Simulation summary

formula  space group  theory  result
rocksalt HfC  -  GGA-PBE  volume of the unit cell (Z = 4) 100.8 Å³
Hg2Te2Se3S  Cm  HSE06+D3(BJ)  volume of the unit cell 405.5 Å³; number of atoms in the cell 16; volume per atom 25.35 Å³
KPb12MoS14  R-3  r2SCAN+rVV10  volume of the unit cell (hexagonal axes) 2171 Å³; number of atoms in the cell 84
KNiAu3C6N6  P312  BEEF-vdW  volume of the unit cell (17 atoms) 335.9 Å³
SrMgIn2Zn2  P-3m1  AM05  volume of the unit cell (6 atoms) 138.9 Å³
Hf2ZnN  P63/mmc  r²SCAN  volume of the unit cell (8 atoms) 124.2 Å³; volume per atom 15.53 Å³
Ba2ZrTiO6  P4mm  GGA-PBEsol  volume of the unit cell (10 atoms) 136.5 Å³
Mn3Al5  I4/mmm  r²SCAN  volume of the unit cell 225.4 Å³; number of formula units Z 2
CaSc2S4  C2/m  r²SCAN  volume of the unit cell (28 atoms) 639.5 Å³
Ba2OS  R-3m  LDA  volume of the unit cell (hexagonal axes, Z = 3) 302.1 Å³; volume per atom 25.18 Å³
Ca2Pd3Sn2  R3m  r²SCAN  volume of the unit cell (hexagonal axes) 448.6 Å³; number of formula units Z 3
MgRuB4  Pbam  r2SCAN+rVV10  volume of the unit cell (Z = 4) 223.4 Å³
Si2SnGe  P-4m2  r²SCAN  volume of the unit cell 96.65 Å³; number of formula units Z 1; volume per atom 24.16 Å³
K2Li2HfS4  C2/m  PET-OMAD-S+D3(BJ) (machine-learned potential)  volume of the unit cell (18 atoms) 353.2 Å³; volume per atom 19.62 Å³
cotunnite-type PbBr2  -  vdW-DF-C09  volume of the unit cell (12 atoms) 354.2 Å³
NaHf3N4  R-3m  r²SCAN  volume of the unit cell (hexagonal axes, 24 atoms) 295.7 Å³; volume per atom 12.32 Å³